First-principles data

## La2Pt2Ga (#65)
DFT (r2SCAN) results
density of states at the Fermi level with spin-orbit coupling: 0.61 per eV per atom

## AgTi2As3 (#115)
DFT-PBEsol results
c33: 194.1 GPa
c44: 15.21 GPa
Hill-averaged Poisson ratio: 0.355

## BeCdSi2P4 (#82)
r²SCAN + SOC results
relaxation-time-normalized electrical conductivity of the undoped crystal at 900 K: 0.00062 ×10¹⁸ per Ω m s

## Tm3PbC (Pm-3m)
DFT (r2SCAN) results
nearest-neighbour Tm–C distance: 2.40 Å
nearest-neighbour Tm–Pb distance: 3.40 Å